DFT results

## tetragonal IrRu4Nb3 (I4/mmm)
optB88-vdW results
formation energy: -0.16 eV per atom

## orthorhombic AlPt2 (Pnma), neutral Pt vacancy, 4c position, (x, y, z) = (0.05, 0.25, 0.21), platinum-rich environment
r²SCAN results
unrelaxed formation energy: 1.48 eV
change of net moment: 0.0 μB

## Gd5Lu3O12 (I212121)
r²SCAN and HSE06 results
highest polar longitudinal frequency: 604 cm-1

## bixbyite In2O3, F-F pair (F(i)–F(i))
PBE0 results
remark: F_i–F_i can rearrange into a lower defect
transition level above valence band (-1/-2): 1.78 eV

## monoclinic Co2Ge3Te (P21/c)
r²SCAN results
formation energy: -0.01 eV per atom

## Na4AuCoO5 (Cmcm)
GGA-PBEsol results
largest spin moment on one atom: 2.648 μB

## trigonal Mn2HgSrBa3O9 (P321)
r²SCAN+U results
density: 6.70 g/cm³

## monoclinic Ti5Te8 (C2/m), neutral Ti vacancy (8-fold site), 26-atom supercell
r²SCAN+SOC results
density of states within about 0.4 eV of the Fermi level: 0.670 states/eV per atom

## mitscherlichite (K2CuCl4·2H2O)
r²SCAN+rVV10 results
largest atomic moment: 0.67 μB
magnetisation: 0.06 T
lead of parallel spins over the best other order: 1 meV per magnetic atom

## tetragonal Ni4TiSi2 (P42/mnm)
r²SCAN results
electrons per atom (filled shells, Ti 3d): 2.9
band centre from the Fermi level (filled shells, Ti 3d): -1.91 eV
electrons per atom (filled shells, Ni 3d): 8.9
band centre from the Fermi level (filled shells, Ni 3d): -2.35 eV
electrons per atom (filled shells, Si 3p): 3.2
band centre from the Fermi level (filled shells, Si 3p): -4.29 eV

## 2H-WS2 (P63/mmc), Re-O pair (Re(W)–O(S))
r²SCAN results
remark: at or just beyond a band edge in HSE06
transition level above valence band (0/-1): 1.24 eV

## tetragonal Ni4Fe5 (I4/mmm)
r²SCAN results
electrons per atom (filled shells, Fe 3d): 6.7
band centre from the Fermi level (filled shells, Fe 3d): -2.96 eV
electrons per atom (filled shells, Ni 3d): 8.8
band centre from the Fermi level (filled shells, Ni 3d): -2.38 eV

## SrCaTi2F10 (C2)
r²SCAN results
highest zone-centre vibration of the computed cell: 588.4 cm⁻¹
largest spin moment on one atom: 0.755 μB
energy of mixing from CaTiF5 and SrTiF5 in the C2/c structure: 1.861 meV/atom

## LiMgPb2 (P4/mmm)
r²SCAN results
states at Fermi level with spin-orbit coupling: 0.33 per eV per atom

## rhombohedral CrMg2Lu3S8 (R-3m)
r²SCAN results
remark: without scattering by spins
lattice thermal conductivity along a at 300 K by the Boltzmann equation in r2SCAN: 8.99 W/(m K)
lattice thermal conductivity along b at 300 K by the Boltzmann equation in r2SCAN: 8.99 W/(m K)
lattice thermal conductivity along c at 300 K by the Boltzmann equation in r2SCAN: 7.67 W/(m K)
mean lattice thermal conductivity with one isotope of each element at 300 K by the Boltzmann equation in r2SCAN: 8.59 W/(m K)
lattice thermal conductivity in its best direction at 300 K by the Boltzmann equation in r2SCAN: 8.99 W/(m K)

## tetragonal Cd4TeSeS2 (I-42m), CB electrons
r²SCAN + spin-orbit coupling results
Seebeck coefficient at 600 K (doping 1e+18 per cm³): -319 μV/K
Seebeck coefficient at 600 K (doping 1e+19 per cm³): -144 μV/K
Seebeck coefficient at 600 K (doping 1e+20 per cm³): -47 μV/K